Computed values

| formula | symmetry | method | remark | result |
|---|---|---|---|---|
| TiPd₄Ni₃Ge₄ | No. 111 | DFT-PBEsol | - | cell volume V 167.7 Å³; number of atoms in the cell 12; volume per atom 13.98 Å³ |
| KLuO₂ | No. 194 | AM05 | - | cell volume V 121.1 Å³; number of atoms in the cell 8 |
| HfZrTi₂N₄ | No. 22 | DFT-PBE | - | cell volume V (32 atoms) 347.8 Å³ |
| Sc₂ZrCo₃ | No. 123 | DFT-r2SCAN | doubtful | cell volume V 95.43 Å³; number of formula units Z 1 |
| CdInPS | No. 160 | r2SCAN+D3(BJ)-ATM | - | cell volume V (hexagonal axes) 303.8 Å³; number of formula units Z 3; volume per atom 25.31 Å³ |
| sodium metaborate | No. 167 | optB88-vdW | - | cell volume V (hexagonal axes, 72 atoms) 781.2 Å³ |
| NaCl-type calcium monotelluride | - | DFT-r2SCAN | - | cell volume V (Z = 4) 259.9 Å³ |
| NaGaSb₄ | No. 7 | r2SCAN+rVV10 | - | cell volume V (12 atoms) 360.5 Å³ |
| LiOH | P21/m | PBE+D3(BJ) | - | cell volume V (Z = 2) 42.35 Å³ |
| LaLuB₂O₆ | No. 2 | DFT-r2SCAN | - | cell volume V (Z = 3) 345.6 Å³ |
| LaYNi₈Ge₂ | No. 71 | DFT-HSE06 | - | cell volume V (24 atoms) 339.4 Å³; volume per atom 14.14 Å³ |
| Co₃Zn₅ | No. 69 | DFT-r2SCAN | - | cell volume V (32 atoms) 394.6 Å³ |
| Cs₂TiP₂ | No. 72 | r2SCAN+rVV10 | - | cell volume V 688.0 Å³; number of formula units Z 4 |
| Hf₅ZrFeSn₂ | No. 38 | DFT-r2SCAN | - | cell volume V (Z = 2) 372.9 Å³; volume per atom 20.71 Å³ |
| barium acetylide | No. 15 | DFT-PBE | - | cell volume V (Z = 4) 283.7 Å³; volume per atom 23.64 Å³ |
| Li | Fm-3m | CHGNet 0.3.0 (machine-learned potential) | - | cell volume V (4 atoms) 82.49 Å³ |
| Ag3ScF2Cl4 | I4/mmm | PET-MAD-S 1.6 (machine-learned potential) | - | cell volume V 562.4 Å³; number of formula units Z 2 |
| GaAlTe₃ | No. 9 | DFT-r2SCAN | - | cell volume V (20 atoms) 645.6 Å³ |
| K₂I₃Br | No. 12 | MACE-MPA-0 (machine-learned potential) | - | cell volume V 633.5 Å³; number of formula units Z 2 |
| Be2AlPN4 | Pmn21 | r2SCAN+rVV10 | - | cell volume V (16 atoms) 133.8 Å³; volume per atom 8.360 Å³ |
| L12 Pt3Ag | Pm-3m | MACE-MPA-0 (machine-learned potential) | - | cell volume V 63.54 Å³; number of atoms in the cell 4 |
| Cu2ZnSiSe4 | I-4 | DFT-HSE06 | - | cell volume V (Z = 2) 344.5 Å³; volume per atom 21.53 Å³ |
| Lu₂CoRu₅B₄ | No. 65 | rSCAN | - | cell volume V (Z = 2) 299.7 Å³; volume per atom 12.49 Å³ |
| BaLaFe₂O₆ | No. 123 | PET-OMat-S (machine-learned potential) | - | cell volume V (10 atoms) 125.7 Å³; volume per atom 12.57 Å³ |